DFT results

formula, space group, case, measured, theory, result
tetragonal C2SiTi, P-4m2, -, -, PBEsol, lowest optical phonon frequency at Γ (imaginary shown as negative) 136.1 cm^-1; linear CTE α_avg (300 K) 1.660 ppm/K; mode-averaged Grüneisen parameter at T = 300 K 0.414; heat capacity C_p at 300 K 64.44 J/(mol K); entropy at 298.15 K 51.44 J/(mol K)
hexagonal NaS2Tl, P63/mmc, element: Na, -, "r2SCAN, harmonic", ratio of the frequencies just above and just below the lowest phonon gap in r2SCAN (1 for a gapless spectrum) 1; r2SCAN zero-point vibrational energy 27.1 meV per atom; r2SCAN vibrational entropy at 298 K 150.8 J/(mol K); Na phonon band center from r2SCAN 133 cm^-1; mean force constant of Na (r2SCAN) 25 N/m; square root of the one-axis MSD of sodium atoms at 0 K calculated with the r²SCAN functional 0.0764 Å
AlSb, F-43m, at 4 GPa, "AlSb (F-43m) at ambient pressure: Grüneisen parameter = 0.6 (high-temperature value, thermal expansion), standard entropy = 15.36 cal/(mol K) (298 K); AlSb (sphalerite, F-43m) at ambient pressure: heat capacity = 45.68 J/(mol K) (273.2 K, calorimetry); AlSb (zincblende, F-43m) at ambient pressure: linear thermal expansion coefficient = 3.7 10⁻⁶/K (300 K)", PET-OMAD-S (machine-learned potential), linear CTE α_avg (300 K) -0.627 ppm/K; mode-averaged Grüneisen parameter at T = 300 K -0.093; heat capacity C_p at 300 K 44.80 J/(mol K); entropy at 298.15 K 64.94 J/(mol K)
trigonal AlBPSb, P3m1, -, -, PET-OMAD-S (machine-learned potential), lowest optical phonon frequency at Γ (imaginary shown as negative) 80.58 cm^-1; linear CTE α_avg (300 K) 5.128 ppm/K; linear thermal expansion coefficient perpendicular to the c axis at 300 K -7.190 ppm/K; c-axis coefficient of thermal expansion (CTE) at 300 K 29.76 ppm/K; mode-averaged Grüneisen parameter at T = 300 K 0.780; heat capacity C_p at 300 K 79.68 J/(mol K)
tetragonal ordered Al0.5In0.5P, P-4m2, -, -, PBEsol, linear CTE α_avg (300 K) 3.672 ppm/K; mode-averaged Grüneisen parameter at T = 300 K 0.534; heat capacity C_p at 300 K 43.40 J/(mol K); entropy at 298.15 K 53.28 J/(mol K)
delafossite CuGaO2, R-3m, -, standard entropy = 83.3 J/(mol K) (298 K), PBEsol, entropy at 298.15 K 83.20 J/(mol K)
rhombohedral Mg4NiO5, R-3m, -, -, "PET-OMat, quasi-harmonic to first order, at constant pressure (on a structure that the potential relaxed and DFT didn't)", heat capacity at constant pressure at 300 K by a learned potential 197 J/(mol K)
Na2FePtO4(OH), C2/m, -, -, "PET-OMat, harmonic, on a structure that the potential relaxed and DFT didn't", "first phononic band gap edge ratio from a machine-learned interatomic potential (upper/lower, 1 when there is no gap) 1.04; ZPE (MLIP) 85.3 meV per atom; vibrational entropy at 298 K from a machine-learning potential 187 J/(mol K)"
delafossite CuLaO2, R-3m, -, -, "r2SCAN, harmonic", ratio of the frequencies just above and just below the lowest phonon gap in r2SCAN (1 for a gapless spectrum) 1.37; r2SCAN zero-point vibrational energy 49.9 meV per atom; r2SCAN vibrational entropy at 298 K 110.8 J/(mol K); harmonic vibrational heat capacity at 298 K calculated with r2SCAN 84.0 J/(mol K)
cubic ordered In0.25Al0.75, Pm-3m, -, -, "PBEsol, quasi-harmonic to first order, at constant pressure", isobaric heat capacity C_p at 300 K (PBEsol) 25.6 J/(mol K)
triclinic H6LiNbO10Si2, P1, -, -, "a learned potential, harmonic, on a structure that the potential relaxed and DFT didn't", "first phononic band gap edge ratio from a machine-learned interatomic potential (upper/lower, 1 when there is no gap) 1.01; ZPE (MLIP) 155.4 meV per atom; vibrational entropy at 298 K from a machine-learning potential 280 J/(mol K)"
hexagonal niobium disilicide (NbSi2), -, -, "linear thermal expansion coefficient = 11.7 10⁻⁶/K (273 to 1473 K), heat capacity = 15.443 cal/(mol K) (298 K), standard entropy = 69.9 J/(mol K) (hexagonal, 298 K)", PBEsol, lowest optical phonon frequency at Γ (imaginary shown as negative) 141.9 cm^-1; linear CTE α_avg (300 K) 6.902 ppm/K; mode-averaged Grüneisen parameter at T = 300 K 1.539; heat capacity C_p at 300 K 65.85 J/(mol K); entropy at 298.15 K 63.75 J/(mol K)